Computed values

According to MS-PBEl, MoWSi$_{2}$C$_{4}$ (space group P3m1) has a conventional cell volume of 92.33 Å³ and a number of formula units Z of 1.